DFT results

Q: What does r2SCAN give for ScCu₁₇Ag in R3m?
A: The unit cell volume (hexagonal axes, 57 atoms) is 728.5 Å³ and the volume per atom is 12.78 Å³.

Q: What does WC give for Al3PAs2 in Cm?
A: The cell volume V is 530.0 Å³, the number of atoms in the cell is 24 and the volume per atom is 22.08 Å³.

Q: What does PBEsol give for CsCl-type ScRh?
A: The cell volume is 32.46 Å³ and the number of formula units Z is 1.

Q: What does PET-OMat-S (machine-learned potential) give for RbK₂I₃ in P3̄m1?
A: The unit cell volume is 290.4 Å³ and the number of atoms in the cell is 6.

Task: estimate the r2SCAN result for Sc₄PtSb₄ in P4̄3m.
Answer: unit cell volume 223.2 Å³, number of formula units Z 1 and volume per atom 24.80 Å³

Q: What does OFR2 give for Mg₃WAs₃ in Cmcm?
A: The cell volume V is 546.6 Å³ and the number of formula units Z is 4.

Task: estimate the r²SCAN+rVV10 result for GdYbSe₃ in Cmcm.
Answer: unit cell volume 508.0 Å³ and number of formula units Z 4

Task: estimate the LDA result for rock-salt hafnium nitride in Fm3̄m.
Answer: cell volume 89.10 Å³ and number of atoms in the cell 8

Task: estimate the HSE12s result for InAlPSb in P21/m.
Answer: cell volume V 181.7 Å³, number of formula units Z 2 and volume per atom 22.71 Å³

Q: What does r2SCAN give for LuNi₂In in Fm3̄m?
A: The cell volume V is 257.1 Å³ and the number of formula units Z is 4.

Q: What does PET-OMat-S (machine-learned potential) give for MgVAsO₆ in Cm?
A: The unit cell volume (Z = 2) is 237.7 Å³.

Task: estimate the r²SCAN+rVV10 result for YCuS2 in P21/c.
Answer: cell volume (Z = 4) 293.4 Å³

Q: What does r²SCAN+rVV10 give for Lu(BrO3)(OH)2 in P1?
A: The conventional cell volume is 103.4 Å³ and the number of formula units Z is 1.

Task: estimate the PET-MAD-S 1.6+D3(BJ) (machine-learned potential) result for Bi₂Sb₄Te₉ in P3̄m1.
Answer: cell volume V 503.8 Å³ and number of formula units Z 1

Task: estimate the r2SCAN result for CaMgN in R3̄m.
Answer: unit cell volume (hexagonal axes) 308.7 Å³ and number of formula units Z 6

Q: What does PBE give for 24R-silicon carbide?
A: The unit cell volume (hexagonal axes, Z = 24) is 503.3 Å³.

Task: estimate the r2SCAN result for MgMn6As4 in P-6m2.
Answer: unit cell volume 180.8 Å³, number of formula units Z 1 and volume per atom 16.44 Å³

Q: What does PBEsol give for LaYN₂ in P4/mmm?
A: The cell volume (4 atoms) is 65.12 Å³.

Task: estimate the PBEsol result for SnGe₂O₆ in C2.
Answer: unit cell volume (Z = 2) 264.0 Å³

Q: What does PBEsol give for Bi₃Sb₅ in R3m?
A: The unit cell volume (hexagonal axes, 24 atoms) is 763.5 Å³.

Task: estimate the MACE-MPA-0 (machine-learned potential) result for BaVS3 in Cmc21.
Answer: unit cell volume (20 atoms) 441.4 Å³

Task: estimate the PBEsol result for MgCdS2 in P-4m2.
Answer: unit cell volume 94.12 Å³ and number of formula units Z 1

Task: estimate the mBEEF result for Ba₂Te₂SeS in P1.
Answer: conventional cell volume 226.7 Å³ and number of atoms in the cell 6

Task: estimate the r²SCAN+rVV10 result for HgTh(AsO4)2 in I-4.
Answer: unit cell volume (Z = 2) 298.8 Å³

Q: What does r²SCAN+rVV10 give for MgRu₂Se₅ in Cmc2₁?
A: The cell volume (Z = 4) is 604.8 Å³.

Q: What does PET-OMat-S+D3(BJ) (machine-learned potential) give for MgGa2SiP4 in I-42m?
A: The cell volume V (Z = 2) is 325.8 Å³ and the volume per atom is 20.37 Å³.

Task: estimate the LDA result for alpha-tin monoxide in P4/nmm.
Answer: unit cell volume (Z = 2) 66.71 Å³ and volume per atom 16.68 Å³

Task: estimate the OFR2 result for PtPdGeSi in Pmn21.
Answer: unit cell volume (8 atoms) 123.8 Å³ and volume per atom 15.47 Å³

Task: estimate the SevenNet-l3i5 (machine-learned potential) result for Fe₂Co₃Si in P3̄m1.
Answer: unit-cell volume (6 atoms) 66.29 Å³

Task: estimate the HSEsol result for Li₃Nb₃Se₂S₄ in P6̄2m.
Answer: volume of the conventional unit cell 197.9 Å³ and number of atoms in the cell 12

Task: estimate the r2SCAN result for Ba₂YCu₃O₈ in P4/mmm.
Answer: volume of the conventional unit cell 172.6 Å³, number of formula units Z 1 and volume per atom 12.33 Å³

Task: estimate the r2SCAN result for Ca3Zn9Ga2 in Immm.
Answer: unit-cell volume (28 atoms) 511.6 Å³